Computed values

Crystal  Space group  Functional  Result
orthorhombic Sc2TiNi3  Immm, #71  r²SCAN  Fermi-level DOS projected onto Sc 3d orbitals (per eV per Sc atom) 0.55; Fermi-level DOS projected onto Ti 3d orbitals (per eV per Ti atom) 0.59; Fermi-level DOS projected onto Ni 3d orbitals (per eV per Ni atom) 0.21
trigonal ordered Zr0.5Ti1.5C  P-3m1, #164  r²SCAN  Fermi-level DOS projected onto Zr 4d orbitals (per eV per Zr atom) 0.59; Fermi-level DOS projected onto Ti 3d orbitals (per eV per Ti atom) 0.75; Fermi-level DOS projected onto C 2p orbitals (per eV per C atom) 0.075
Mn2Pd9Ag  P4/mmm  r²SCAN  Fermi-level DOS projected onto Mn 3d orbitals (per eV per Mn atom) 0.15; Fermi-level DOS projected onto Pd 4d orbitals (per eV per Pd atom) 0.94; Fermi-level DOS projected onto Ag 4d orbitals (per eV per Ag atom) 0.066
rhombohedral MgSn2  R-3m, #166  r²SCAN  Fermi-level DOS projected onto Sn 5s orbitals (per eV per Sn atom) 0.068; Fermi-level DOS projected onto Sn 5p orbitals (per eV per Sn atom) 0.28
hexagonal Ca2Mg3Cu  P6_3/mmc, #194  r²SCAN  Fermi-level DOS projected onto Ca 3d orbitals (per eV per Ca atom) 0.79; Fermi-level DOS projected onto Cu 3d orbitals (per eV per Cu atom) 0.055
orthorhombic CaPdZn3  Cmcm, #63  r²SCAN  Fermi-level DOS projected onto Ca 3d orbitals (per eV per Ca atom) 0.50; Fermi-level DOS projected onto Pd 4d orbitals (per eV per Pd atom) 0.13; Fermi-level DOS projected onto Zn 3d orbitals (per eV per Zn atom) 0.007
tetragonal CaCu2Al2  I4/mmm, #139  r²SCAN  Fermi-level DOS projected onto Ca 3d orbitals (per eV per Ca atom) 0.50; Fermi-level DOS projected onto Cu 3d orbitals (per eV per Cu atom) 0.13; Fermi-level DOS projected onto Al 3p orbitals (per eV per Al atom) 0.56
WCrB  Pmma  r²SCAN  Fermi-level DOS projected onto W 5d orbitals (per eV per W atom) 0.27; Fermi-level DOS projected onto Cr 3d orbitals (per eV per Cr atom) 0.81; Fermi-level DOS projected onto B 2p orbitals (per eV per B atom) 0.061
monoclinic NiPt6Cu5  P2/m, #10  r²SCAN  Fermi-level DOS projected onto Ni 3d orbitals (per eV per Ni atom) 1.15; Fermi-level DOS projected onto Pt 5d orbitals (per eV per Pt atom) 0.62; Fermi-level DOS projected onto Cu 3d orbitals (per eV per Cu atom) 0.33
tetragonal MgGa5Al  P4/mmm, #123  r²SCAN  Fermi-level DOS projected onto Ga 4s orbitals (per eV per Ga atom) 0.095; Fermi-level DOS projected onto Ga 4p orbitals (per eV per Ga atom) 0.27; Fermi-level DOS projected onto Al 3p orbitals (per eV per Al atom) 0.20
LaIr2GaSi  P4/nmm  r²SCAN  Fermi-level DOS projected onto La 5d orbitals (per eV per La atom) 0.82; Fermi-level DOS projected onto La 4f orbitals (per eV per La atom) 0.11; Fermi-level DOS projected onto Ir 5d orbitals (per eV per Ir atom) 0.44; Fermi-level DOS projected onto Ga 4s orbitals (per eV per Ga atom) 0.070; Fermi-level DOS projected onto Ga 4p orbitals (per eV per Ga atom) 0.69; Fermi-level DOS projected onto Si 3p orbitals (per eV per Si atom) 0.26
Sc2WCo5B2  P4/mbm  r²SCAN  Fermi-level DOS projected onto Sc 3d orbitals (per eV per Sc atom) 0.20; Fermi-level DOS projected onto W 5d orbitals (per eV per W atom) 0.65; Fermi-level DOS projected onto Co 3d orbitals (per eV per Co atom) 0.29; Fermi-level DOS projected onto B 2p orbitals (per eV per B atom) 0.16
D019 Mg3Al  -  r²SCAN  Fermi-level DOS projected onto Al 3p orbitals (per eV per Al atom) 0.67
monoclinic InGa6Sn2  C2/m, #12  r²SCAN  Fermi-level DOS projected onto In 5s orbitals (per eV per In atom) 0.16; Fermi-level DOS projected onto In 5p orbitals (per eV per In atom) 0.26; Fermi-level DOS projected onto Ga 4s orbitals (per eV per Ga atom) 0.078; Fermi-level DOS projected onto Ga 4p orbitals (per eV per Ga atom) 0.24; Fermi-level DOS projected onto Sn 5s orbitals (per eV per Sn atom) 0.071; Fermi-level DOS projected onto Sn 5p orbitals (per eV per Sn atom) 0.33
Ba4Zn3Bi8  P-4m2  r²SCAN+rVV10  Fermi-level DOS projected onto Ba 5d orbitals (per eV per Ba atom) 0.41; Fermi-level DOS projected onto Zn 3d orbitals (per eV per Zn atom) 0.009; Fermi-level DOS projected onto Bi 6s orbitals (per eV per Bi atom) 0.016; Fermi-level DOS projected onto Bi 6p orbitals (per eV per Bi atom) 0.58
monoclinic La3Pd4Au2  C2/m, #12  r²SCAN  Fermi-level DOS projected onto La 5d orbitals (per eV per La atom) 0.69; Fermi-level DOS projected onto La 4f orbitals (per eV per La atom) 0.063; Fermi-level DOS projected onto Pd 4d orbitals (per eV per Pd atom) 0.15; Fermi-level DOS projected onto Au 5d orbitals (per eV per Au atom) 0.073
Mg17AgAl11  Cm  r²SCAN  Fermi-level DOS projected onto Ag 4d orbitals (per eV per Ag atom) 0.043; Fermi-level DOS projected onto Al 3p orbitals (per eV per Al atom) 0.31
PdPtAu  P3m1  r²SCAN  Fermi-level DOS projected onto Pd 4d orbitals (per eV per Pd atom) 1.44; Fermi-level DOS projected onto Pt 5d orbitals (per eV per Pt atom) 1.31; Fermi-level DOS projected onto Au 5d orbitals (per eV per Au atom) 0.23
Sc3Zr5  Cmmm  r²SCAN  Fermi-level DOS projected onto Sc 3d orbitals (per eV per Sc atom) 0.94; Fermi-level DOS projected onto Zr 4d orbitals (per eV per Zr atom) 1.39
hexagonal ReIr3  P6_3/mmc, #194  r²SCAN  Fermi-level DOS projected onto Re 5d orbitals (per eV per Re atom) 1.24; Fermi-level DOS projected onto Ir 5d orbitals (per eV per Ir atom) 0.67
hexagonal CaNi4B  P6/mmm, #191  r²SCAN  Fermi-level DOS projected onto Ca 3d orbitals (per eV per Ca atom) 0.13; Fermi-level DOS projected onto Ni 3d orbitals (per eV per Ni atom) 0.61; Fermi-level DOS projected onto B 2p orbitals (per eV per B atom) 0.18
rhombohedral BaY2Mg9  R-3m, #166  r²SCAN  Fermi-level DOS projected onto Ba 5d orbitals (per eV per Ba atom) 1.08; Fermi-level DOS projected onto Y 4d orbitals (per eV per Y atom) 1.95
orthorhombic Ba2GaSi3  Fmmm, #69  r²SCAN  Fermi-level DOS projected onto Ba 5d orbitals (per eV per Ba atom) 0.61; Fermi-level DOS projected onto Ga 4s orbitals (per eV per Ga atom) 0.084; Fermi-level DOS projected onto Ga 4p orbitals (per eV per Ga atom) 0.25; Fermi-level DOS projected onto Si 3p orbitals (per eV per Si atom) 0.22
monoclinic SrPdAu11  C2/m, #12  r²SCAN  Fermi-level DOS projected onto Sr 4d orbitals (per eV per Sr atom) 0.24; Fermi-level DOS projected onto Pd 4d orbitals (per eV per Pd atom) 0.31; Fermi-level DOS projected onto Au 5d orbitals (per eV per Au atom) 0.080
hexagonal Ca2Ag7Al12  P-6, #174  r²SCAN  Fermi-level DOS projected onto Ca 3d orbitals (per eV per Ca atom) 0.28; Fermi-level DOS projected onto Ag 4d orbitals (per eV per Ag atom) 0.062; Fermi-level DOS projected onto Al 3p orbitals (per eV per Al atom) 0.31
monoclinic MnPd4Pt  P2/m, #10  r²SCAN  Fermi-level DOS projected onto Mn 3d orbitals (per eV per Mn atom) 0.13; Fermi-level DOS projected onto Pd 4d orbitals (per eV per Pd atom) 1.24; Fermi-level DOS projected onto Pt 5d orbitals (per eV per Pt atom) 1.28
MgPd6Bi  P4/mmm  r²SCAN  Fermi-level DOS projected onto Pd 4d orbitals (per eV per Pd atom) 0.50; Fermi-level DOS projected onto Bi 6s orbitals (per eV per Bi atom) 0.016; Fermi-level DOS projected onto Bi 6p orbitals (per eV per Bi atom) 0.26
Hf2Se3  Cc  r²SCAN  Fermi-level DOS projected onto Hf 5d orbitals (per eV per Hf atom) 0.89; Fermi-level DOS projected onto Se 4p orbitals (per eV per Se atom) 0.10
trigonal SbS  P-3m1, #164  r²SCAN+rVV10  Fermi-level DOS projected onto Sb 5s orbitals (per eV per Sb atom) 0.002; Fermi-level DOS projected onto Sb 5p orbitals (per eV per Sb atom) 0.070; Fermi-level DOS projected onto S 3p orbitals (per eV per S atom) 0.006
Li4Tl3Pb  I4/mmm  r²SCAN  Fermi-level DOS projected onto Tl 6s orbitals (per eV per Tl atom) 0.081; Fermi-level DOS projected onto Tl 6p orbitals (per eV per Tl atom) 0.48; Fermi-level DOS projected onto Pb 6s orbitals (per eV per Pb atom) 0.050; Fermi-level DOS projected onto Pb 6p orbitals (per eV per Pb atom) 0.52
tetragonal Rh4CuZn3  I4/mmm, #139  r²SCAN  Fermi-level DOS projected onto Rh 4d orbitals (per eV per Rh atom) 1.43; Fermi-level DOS projected onto Cu 3d orbitals (per eV per Cu atom) 0.91; Fermi-level DOS projected onto Zn 3d orbitals (per eV per Zn atom) 0.032
tetragonal Hf2CoZn  P4/mmm, #123  r²SCAN  Fermi-level DOS projected onto Hf 5d orbitals (per eV per Hf atom) 1.18; Fermi-level DOS projected onto Co 3d orbitals (per eV per Co atom) 0.41; Fermi-level DOS projected onto Zn 3d orbitals (per eV per Zn atom) 0.021